Computed values

iron indium silicide (FeIn4Si5) (space group Pmm2) / r²SCAN / net magnetic moment per formula unit: 0.06 μB
sodium lutetium titanium oxide (NaLuTiO4) (space group P-421m) / r2SCAN+rVV10 / total magnetic moment per formula unit: 0.00 μB